DFT results

formula	space group	functional	result
ZrTaSi4	P2, #3	r2SCAN meta-GGA	unit-cell volume (18 atoms) 277.5 Å³
Y2B	R-3m	LAK	unit-cell volume (hexagonal axes, Z = 3) 248.5 Å³
YAuPb	P63/mmc	DFT (PBEsol)	unit-cell volume 141.1 Å³; number of formula units Z 2
Mo3GaC2	P63/mmc, #194	r2SCAN+SOC	unit-cell volume 148.4 Å³; number of formula units Z 2
Cs2SrCdSb2	P-4m2, #115	DFT (PBEsol)	unit-cell volume 238.7 Å³; number of formula units Z 1
Si2GeO6	C222, #21	WC	unit-cell volume 263.9 Å³; number of formula units Z 2
PbZnI4	P3m1	PBE+D3(BJ)	unit-cell volume (6 atoms) 216.0 Å³
BaPd3Ge	Imma, #74	r2SCAN meta-GGA	unit-cell volume (20 atoms) 435.8 Å³